At the PBEsol level, MgZn<sub>2</sub>C<sub>3</sub>N<sub>6</sub> [C2/m] shows a unit cell volume of 254.5 Å³ and a number of formula units Z of 2.
At the PBEsol level, TiNbAl<sub>6</sub> [P4/mmm] shows a unit cell volume of 124.3 Å³ and a number of atoms in the cell of 8.
According to r2SCAN, calcium hydride [P4/nmm] has a unit cell volume of 72.54 Å³ and a number of formula units Z of 2.
At the PBE level, Au<sub>3</sub>AsSe<sub>4</sub> [I-42m] shows a unit cell volume (Z = 2) of 423.6 Å³.
At the r2SCAN level, MgGa<sub>2</sub>GeO<sub>6</sub> [Imma] shows a unit cell volume of 821.6 Å³ and a number of formula units Z of 8.
At the PBEsol level, Ta<sub>2</sub>Nb<sub>3</sub>HfC<sub>6</sub> [P3m1] shows a unit cell volume (12 atoms) of 134.0 Å³ and a volume per atom of 11.17 Å³.
According to PBE, BeH(BH<sub>4</sub>) [Cc] has a unit cell volume of 245.8 Å³ and a number of atoms in the cell of 28.
According to PW91, TiZrN2 [P-6m2] has a unit cell volume of 43.84 Å³ and a number of atoms in the cell of 4.
At the PBEsol level, CrTi<sub>5</sub>ZrN<sub>7</sub> [I4mm] shows a unit cell volume of 269.6 Å³, a number of formula units Z of 2 and a volume per atom of 9.629 Å³.
According to r2SCAN, LuSbO<sub>4</sub> [C2/c] has a unit cell volume (Z = 4) of 287.3 Å³.
At the PBEsol+D3(BJ) level, Ca<sub>2</sub>ZnO<sub>3</sub> [P-3m1] shows a unit cell volume of 70.88 Å³, a number of formula units Z of 1 and a volume per atom of 11.81 Å³.
According to r2SCAN, SrCo3P2 [C2/m] has a unit cell volume of 360.2 Å³, a number of formula units Z of 4 and a volume per atom of 15.01 Å³.
At the PBE level, HfWSn2Si4O16 [P-4m2] shows a unit cell volume of 264.4 Å³ and a number of formula units Z of 1.
According to SevenNet-0+D3(BJ) (machine-learned potential), ZrMo2O8 [Pmn21] has a unit cell volume of 410.6 Å³ and a number of formula units Z of 2.
At the HSEsol level, Ca<sub>2</sub>MgPd<sub>2</sub> [Immm] shows a unit cell volume of 222.7 Å³, a number of atoms in the cell of 10 and a volume per atom of 22.27 Å³.
At the MACE-MPA-0 (machine-learned potential) level, PuGe<sub>3</sub> [Pm-3m] (remark: not the ground state) shows a unit cell volume of 78.12 Å³ and a number of atoms in the cell of 4.
According to rev-vdW-DF2, monoclinic Mo₃ReS₆Te₂ [No. 8] has a unit cell volume (24 atoms) of 477.0 Å³.
According to r2SCAN, BaSrPH [P6<sub>3</sub>mc] has a unit cell volume of 231.4 Å³ and a number of formula units Z of 2.
According to r2SCAN, LaAgIn<sub>5</sub> [P4/mmm] has a unit cell volume (Z = 1) of 181.0 Å³.
According to PET-OMAD-S (machine-learned potential), Zr<sub>4</sub>Si<sub>4</sub>Se<sub>3</sub>S [I4mm] has a unit cell volume (24 atoms) of 422.8 Å³.
At the PBEsol level, SrZrPt<sub>4</sub> [F-43m] shows a unit cell volume of 437.0 Å³ and a number of atoms in the cell of 24.
At the r2SCAN+rVV10 level, MgTlAs [F-43m] shows a unit cell volume of 294.4 Å³ and a number of formula units Z of 4.
At the r2SCAN+rVV10 level, antimony oxychloride [P2<sub>1</sub>/m] shows a unit cell volume of 131.2 Å³ and a number of formula units Z of 2.
According to PBE, K<sub>2</sub>TiSe<sub>3</sub> [Cmc2<sub>1</sub>] has a unit cell volume of 747.4 Å³ and a number of formula units Z of 4.
According to LDA, Sc<sub>2</sub>InAlO<sub>6</sub> [R3] has a unit cell volume (hexagonal axes) of 323.5 Å³ and a number of atoms in the cell of 30.
According to PET-OMat-S (machine-learned potential), Ti2TaRh [P4/mmm] has a unit cell volume of 64.76 Å³, a number of atoms in the cell of 4 and a volume per atom of 16.19 Å³.
According to rev-vdW-DF2, Rh<sub>2</sub>CuGa [Fm-3m] has a unit cell volume (Z = 4) of 214.7 Å³.
At the PBE level, nordenskiöldine (CaSn(BO<sub>3</sub>)<sub>2</sub>) shows a unit cell volume (hexagonal axes) of 341.7 Å³, a number of formula units Z of 3 and a volume per atom of 11.39 Å³.
According to r2SCAN, ScNiPtSn [F-43m] has a unit cell volume (Z = 4) of 263.4 Å³.
According to PBEsol, InN [F-43m] has a unit cell volume (8 atoms) of 124.4 Å³.
At the r2SCAN level, KNa<sub>2</sub>Pb<sub>2</sub>Cl<sub>8</sub> [P-1] shows a unit cell volume (Z = 1) of 396.3 Å³ and a volume per atom of 30.48 Å³.
At the MACE-MPA-0 (machine-learned potential) level, cesium niobate [P4mm] shows a unit cell volume (5 atoms) of 96.34 Å³ and a volume per atom of 19.27 Å³.